{"formula": "rhombohedral KPtF₆", "sg": "R-3m", "xc": "HSE06 hybrid DFT", "maximum absolute site-projected moment within Pt spheres [μ_B]": 0.45}
{"formula": "Ti3AsTe3", "sg": "P63/m", "xc": "HSE06 hybrid DFT", "maximum absolute site-projected moment within Ti spheres [μ_B]": 0.68}
{"formula": "K2Zn3AcF12", "sg": "R-3m", "xc": "HSE06 hybrid DFT", "maximum absolute site-projected moment within Zn spheres [μ_B]": 0.10}
{"formula": "monoclinic Ba₄Re₂O₉(BO₃)", "sg": "Cm", "xc": "HSE06 hybrid DFT", "maximum absolute site-projected moment within Re spheres [μ_B]": 0.35, "maximum absolute site-projected moment within O spheres [μ_B]": 0.11}
{"formula": "Na2LiCrF6", "sg": "P21/c", "xc": "HSE06 hybrid DFT", "maximum absolute site-projected moment within Cr spheres [μ_B]": 2.42}
{"formula": "tetragonal Li₂UPuF₈", "sg": "I-4", "xc": "HSE06 hybrid DFT", "maximum absolute site-projected moment within Pu spheres [μ_B]": 4.47, "maximum absolute site-projected moment within U spheres [μ_B]": 2.52}
{"formula": "tetragonal LaCuON", "sg": "P4/nmm", "xc": "HSE06 hybrid DFT", "maximum absolute site-projected moment within Cu spheres [μ_B]": 0.47, "maximum absolute site-projected moment within N spheres [μ_B]": 0.45}
{"formula": "monoclinic CaIrO₄", "sg": "Pc", "xc": "HSE06 hybrid DFT", "maximum absolute site-projected moment within Ir spheres [μ_B]": 0.98, "maximum absolute site-projected moment within O spheres [μ_B]": 0.46}
{"formula": "tetragonal CoCrSbO₆", "sg": "P4₂nm", "xc": "HSE06 hybrid DFT", "maximum absolute site-projected moment within Cr spheres [μ_B]": 1.73}
{"formula": "monoclinic NiMnO(BO₃)", "sg": "Pc", "xc": "HSE06 hybrid DFT", "maximum absolute site-projected moment within Mn spheres [μ_B]": 3.32, "maximum absolute site-projected moment within Ni spheres [μ_B]": 1.71, "maximum absolute site-projected moment within O spheres [μ_B]": 0.10}
{"formula": "Sr2MgTaO6", "sg": "Fm-3m", "xc": "HSE06 hybrid DFT", "maximum absolute site-projected moment within O spheres [μ_B]": 0.18}
{"formula": "orthorhombic BiCuNiO₄", "sg": "Imma", "xc": "HSE06 hybrid DFT", "maximum absolute site-projected moment within Ni spheres [μ_B]": 1.71, "maximum absolute site-projected moment within Cu spheres [μ_B]": 0.22, "maximum absolute site-projected moment within O spheres [μ_B]": 0.13}